Simulation summary

1. Cd4BeTe5 [I-4]: full matrix elements in PBEsol, on HSE06's bands hole mobility from full matrix elements 110 cm²/(V s)